Within r2SCAN meta-GGA, In4MgSc5 (Pmmm, #47) is found to have a mean Sc Bader volume of 14.6 Å3, a mean Mg Bader volume of 18.9 Å3 and a mean In Bader volume of 32.5 Å3.
Conduction electrons in olivine AsLiMgO4 was studied in HSE06 + SOC, where its 600 K Seebeck coefficient when doped to 1e+18 carriers per cubic centimeter equals -493 uV/K, its 600 K Seebeck coefficient when doped to 1e+19 carriers per cubic centimeter equals -298 uV/K and its 600 K Seebeck coefficient when doped to 1e+20 carriers per cubic centimeter equals -125 uV/K.
Within PET-OMat-S (machine-learned potential), Al2Ga2N3P (Cm, #8) is found to have a lowest q = 0 optical phonon frequency ν_opt (minus sign if imaginary) of 112.0 cm-1.
Within r2SCAN+rVV10, Cl8Pb2TlY (P2/m, #10) is found to have a distance to the convex hull of 78 meV per atom, an atomisation energy per atom of 3.73 eV atom⁻¹, a mass per unit volume of 4.36 g/cm³ and a formation energy per atom including spin-orbit coupling of -1.709 eV atom⁻¹.
Within HSE06 hybrid DFT, Fe2O5Sr2 (Pbam, #55) is found to have a maximum absolute site-projected moment within Fe spheres of 3.78 Bohr magnetons. Experiment gives Fe2O5Sr2 (Pnma) an ordered moment of 4.5 μB (for Fe, 77 K).
Sn7S2Se2Te3 (R-3m) was studied in PET-OMat-S (machine-learned potential), where its lowest q = 0 optical phonon frequency ν_opt (minus sign if imaginary) equals -50.98 cm-1.
Within r2SCAN meta-GGA, Rh4Cu5 (I4/mmm) is found to have an imaginary part of the dielectric constant due to interband transitions at 0.5 eV of 153, an imaginary part of the dielectric constant due to interband transitions at 0.75 eV of 106, an imaginary part of the dielectric constant due to interband transitions at 1 eV of 60, an imaginary part of the dielectric constant due to interband transitions at 1.25 eV of 41, an imaginary part of the dielectric constant due to interband transitions at 1.5 eV of 37 and an imaginary part of the dielectric constant due to interband transitions at 2 eV of 25.
Cl9Mg2PbRb3 (P-3m1, #164) was studied in r2SCAN+rVV10, where its in-plane (ab) electron effective mass equals 0.40 m₀ and its conduction-band effective mass along c equals 0.67 m₀.
Within r2SCAN meta-GGA, AgAl6CuNi4 (C2/m, #12) is found to have a mean Ni-site bond distance (CN = 12) of 2.655 Å.
Gd2OSe2 (Pnma, #62) was studied in r2SCAN meta-GGA, where its electron effective mass equals 0.70 m₀.
Within r2SCAN with HSE06 band edges, Y on Sr's site in orthorhombic Sr2Si (Pnma) (site 4c at 0.15 0.25 0.58, in the growth that favours it most) (remark: further charges may be stable) is found to have a defect formation energy E^f for a mid-gap Fermi level of -0.12 eV.
Within r2SCAN meta-GGA, a chemically disordered alloy of Nb0.5Cr0.5Si2 (P6_222, #180) is found to have an E_mix of 72.6 meV per atom, a regular-solution interaction parameter of 0.871 eV per shared site, a net spin magnetic moment per atom of 0.04 μB/atom, a mass per unit volume of 5.40 g/cm³ and a (V − V_Vegard)/V_Vegard of 1.3 %.
Within r2SCAN with HSE06 band edges, an antimony-on-calcium antisite defect (SbCa) in PbSb2O6-type calcium metaantimonate (P-31m, #162) (growth conditions giving the lowest defect formation energy) is found to have a defect formation energy of the +1 charge state for E_F at the valence band edge of -2.48 eV.
AgAu4Ba2Sb3 (P-4m2, #115) was studied in PET-MAD-S 1.6 (machine-learned potential), where its V/N equals 26 Å3/atom.
Within r2SCAN meta-GGA, In2LaPt4Y (P-6m2, #187) is found to have a Pt 5d orbital occupancy per atom of 9.0, a centre of gravity of the occupied Pt 5d states with respect to the Fermi energy of -3.16 eV, an In 5s orbital occupancy per atom of 1.2, a centre of gravity of the occupied In 5s states with respect to the Fermi energy of -6.25 eV, an In 5p orbital occupancy per atom of 2.1 and a centre of gravity of the occupied In 5p states with respect to the Fermi energy of -3.43 eV.
Within r2SCAN+U, Ba4Mn5O18Rb2Te (R-3m, #166) is found to have a magnetization M of 0.0 μB/atom.
Within r2SCAN+rVV10, ZnIn2Te4 (I-4) is found to have a rigidity modulus of 17.7 GPa, an elastic modulus of 44.7 GPa, a ν of 0.26, a mass per unit volume of 5.72 g/cm³, a bulk modulus −V(∂P/∂V) of 31.6 GPa and a universal elastic anisotropy index of 0.88. As measured, it has a density of 5.83 g/cm³ (defect chalcopyrite).
a Cr2Nb4Si5(010) slab (Ibam, #72) (spin polarization neglected) was studied in DFT (PBEsol), where its work function φ equals 4.3 eV.
Within Boltzmann equation in r2SCAN, Mg6HfV2O10 (P21/m) (temperature: 300) (remark: without scattering by spins) is found to have a directionally averaged lattice thermal conductivity κ_L at 300 K from the r2SCAN phonon BTE of 10.01 W/mK, a lowest directional κ_L at 300 K (r2SCAN, phonon BTE) of 3.68 W/mK and an anisotropy factor κ_lat(max)/κ_lat(min) at T = 300 K from the BTE with the r2SCAN meta-GGA of 4.19.
Within r2SCAN meta-GGA, Ti4C2BiSb (P-6m2) is found to have an imaginary part of the dielectric constant due to interband transitions at 3 eV of 13 and an imaginary part of the dielectric constant due to interband transitions at 5 eV of 14.
Al11CaRu (C2/m, #12) was studied in r2SCAN meta-GGA, where its elastic stiffness C11 equals 172 GPa, its elastic stiffness C12 equals 54.8 GPa, its elastic stiffness C13 equals 61.3 GPa, its elastic stiffness C22 equals 179 GPa, its elastic stiffness C23 equals 69.2 GPa and its elastic stiffness C33 equals 134 GPa.
Within HSE06 hybrid DFT, iron replacing magnesium (FeMg) in a-Ca–Mg–Si–O (10 at.% Ca, 10 at.% Mg, 20 at.% Si and 60 at.% O) (site average) (remark: this method missed its lab check; a learned potential made the glass; HSE06 spreads holes too much in silica; only 2 of 6 sites gave a value) is found to have a vertical transition level (+2 → +1) relative to the valence band maximum of 2.00 eV, a vertical (Franck–Condon) +2 → +1 transition level below the CBM of 3.82 eV, a vertical transition level (0 → -1) relative to the valence band maximum of 6.30 eV and a vertical (Franck–Condon) 0 → -1 transition level below the CBM of -0.68 eV.
NaRhSeS (R3m) was studied in r2SCAN shifted to the HSE06 gap, where its calculated onset energy in excess of the band gap E_g equals 0.20 eV, its direct optical absorption onset E_onset at 10 μm⁻¹ equals 2.27 eV, its optical absorption coefficient for vertical transitions at a wavelength of 589 nm equals 4.5 per μm and its η_max of an ideal 0.5 μm thick solar cell (direct transitions only) equals 20.5 %.
Within HSE06 hybrid DFT, I6NaRb2V (C2/m, #12) is found to have a maximum absolute site-projected moment within V spheres of 1.99 Bohr magnetons.
LaPb2PtSi (I4mm, #107) (ε = +2.4% along [110], all other strain components zero) was studied in PET-OMAD-S (machine-learned potential), where its E_strain equals 4.489 meV per atom and its σ_uniaxial (tensile > 0) equals 2.332 GPa.
Within r2SCAN+rVV10 with HSE06 band edges, P-4m2 InGaP2(100) [zincblende (110)] on F-43m SiGe(110) is found to have a ΔE_v (InGaP2 relative to SiGe) of -0.645 eV and a ΔE_c (InGaP2 relative to SiGe) of 0.127 eV.
Within r2SCAN meta-GGA, C6Mn22Ni (Fm-3m, #225) is found to have a mean Mn Bader volume of 10.7 Å3, a mean Ni Bader volume of 12.0 Å3 and a mean C Bader volume of 9.7 Å3.
Within r2SCAN+rVV10, Br7Cs4Ga (C2, #5) is found to have an electron density-of-states effective mass of 1.4 m₀, a conduction-band effective DOS at 300 K of 4e+19 cm^-3, an energy separation to the next conduction band of 1.77 eV, a hole mass of 30 m₀, a hole density-of-states effective mass of 16 m₀ and a valence-band effective DOS at 300 K of 1.5e+21 cm^-3.
Within r2SCAN meta-GGA, CoNiPt2Ti2Zn2 (P-4m2, #115) is found to have a bare plasma frequency ω_pl of 3.65 eV, a root-mean-square Fermi velocity of 3.78 ×10⁵ m/s, a λ × ρ_0 of 14.4 ×10⁻¹⁶ Ω m², a smallest principal plasma frequency of 3.64 eV, a largest principal value of ω_p of 3.67 eV and a ρ × λ (best axis) of 14.3 ×10⁻¹⁶ Ω m².
Within r2SCAN+U, CoO6SnTe (P-31c, #163) is found to have a T_CW of -24 K.
Within r2SCAN meta-GGA, Co6Ga2V3Zn (Immm, #71) is found to have a mass per unit volume of 8.472 g/cm³, a nearest-neighbor distance averaged over all atoms of 2.465 Å, an a-axis lattice constant of 4.034 Å, a cell parameter along the b axis of 5.710 Å, a unit-cell edge length c of 12.10 Å and an average bond length from Ga to its 8 closest atoms of 2.468 Å.
Within r2SCAN+U+rVV10 shifted to the HSE06 gap, Cl8NW2 (P-1, #2) is found to have a calculated onset energy in excess of the band gap E_g of 0.18 eV, a direct optical absorption onset E_onset at 10 μm⁻¹ of 2.60 eV, an optical absorption coefficient for vertical transitions at a wavelength of 589 nm of 3.2 per μm and a η_max of an ideal 0.5 μm thick solar cell (direct transitions only) of 17.2 %.